crystal & symmetry & theory & remark & result \\
\hline
HfNi2P2 & P-3m1 & PBEsol & - & cell volume (5 atoms) 69.29 Å³; volume per atom 13.86 Å³ \\
orthorhombic Ce2FeCo3P4 & C222 & PBEsol & - & unit cell volume (20 atoms) 276.4 Å³ \\
tetragonal MoCuAl4 & P4/mmm & LDA & - & unit cell volume (Z = 1) 98.90 Å³; volume per atom 16.48 Å³ \\
GeC7 & P-43m & AM05 & - & unit cell volume 57.06 Å³; number of formula units Z 1 \\
cubic Tl3VS4 & I-43m & r2SCAN & - & unit cell volume 437.3 Å³; number of formula units Z 2 \\
hexagonal K6MoP4 & P6_3mc & r2SCAN+rVV10 & - & unit-cell volume 681.6 Å³; number of formula units Z 2 \\
tetragonal TiNiAu & P4/nmm & vdW-DF-cx & - & unit cell volume (6 atoms) 85.92 Å³ \\
cubic W3Fe & Fm-3m & HSE06 & not the ground state & unit cell volume (Z = 4) 242.2 Å³ \\
rhombohedral CsRhS2 & R3m & MACE-MPA-0 (machine-learned potential) & - & volume of the conventional unit cell (hexagonal axes, 12 atoms) 283.5 Å³ \\
tetragonal CoMn2O4 & I4_1/amd & r2SCAN+rVV10 & - & unit cell volume 294.8 Å³; number of formula units Z 4 \\
monoclinic CsCuS3 & C2/c & r2SCAN+rVV10 & - & cell volume (Z = 4) 491.2 Å³; volume per atom 24.56 Å³ \\
hexagonal Sc3Ru2 & P6_3/m & PBE & - & unit-cell volume (Z = 2) 199.4 Å³ \\